Calculated properties

Calculations on Pb3ZrTi2O9 (Pm) with SevenNet-l3i5+D3(BJ) (machine-learned potential) yield an E_form of -2.4 eV per atom. With r²SCAN+rVV10, we obtain for monoclinic S2 Se2 Sn3 (C2/m) a mean atomic volume of 28 Å3/atom. Calculations on the (001) surface plane of orthorhombic Ca1 Li1 Si2 (Pnma) (Si termination above Li) with r2SCAN meta-GGA yield a surface relaxation Δz of the outer Si atoms (relative to the slab center, outward positive) of -0.07 Å. Calculations on hexagonal B2 In1 N3 (P63/m) (at 3 GPa) with r²SCAN+rVV10 yield a unit-cell edge length a of 4.866 Å, a c lattice constant of 6.066 Å, a density of 4.765 g cm⁻³, an average nearest-neighbor distance of 1.555 Å, a shortest bond length from N to its first coordination sphere of 1.460 Å and a longest N–neighbour distance in the first coordination sphere of 1.465 Å. With r2SCAN meta-GGA, we obtain for tetragonal Al1 Ga1 Zn14 (P4/mmm) a spectral position of the reflectivity minimum of 470 nm and a minimum reflectance of the dip of 72 %. With r²SCAN+rVV10, we obtain for C2H18CdN2O12S2 (P-1) a m_h* at 6° from [110] of 4.8 m₀, a hole effective mass perpendicular to the ab plane of 7.9 m₀ and a m_h* at 4° from [1−10] of 27 m₀. Calculations on rhombohedral C2 Ga1 K1 O6 (R-3) with r2SCAN meta-GGA yield a magnitude of C_Q(Ga) of 3.98 MHz, a maximum gallium nuclear quadrupole resonance (NQR) frequency of 1.99 MHz, a V_zz(C) of 3.04 ×10²¹ V/m², a carbon electric field gradient (EFG) asymmetry parameter of 0.00, a V_zz(O) of 13.1 ×10²¹ V/m² and an oxygen electric field gradient (EFG) asymmetry parameter of 0.97. Calculations on tetragonal Cu2 Ge1 Mg1 Te4 (I-42m) with r²SCAN+rVV10 yield a rigidity modulus of 21 GPa and an elastic modulus (E) of 56 GPa. With DFT (PBEsol), we obtain for tetragonal Au2 Bi1 Sr2 (P4/mbm) a density of states within about 0.4 eV of the Fermi energy of 0.522 states/eV per atom. With r2SCAN meta-GGA, we obtain for orthorhombic Al1 Cu1 La2 (Imm2) a partial DOS of La 5d states at E_F per eV and La atom of 1.04, a partial DOS of La 4f states at E_F per eV and La atom of 0.14, a partial DOS of Cu 3d states at E_F per eV and Cu atom of 0.13 and a partial DOS of Al 3p states at E_F per eV and Al atom of 0.41. With r2SCAN meta-GGA, we obtain for hexagonal Sc1 Zn6 Zr2 (P6/mmm) an imaginary part of the interband dielectric function at 3 eV of 9.1 and an imaginary part of the interband dielectric function at 5 eV of 9.0. With PET-OMAD-S (machine-learned potential), we obtain for SrLa2Ir6Si6 (Fmmm) a bulk modulus B_0 of 143 GPa.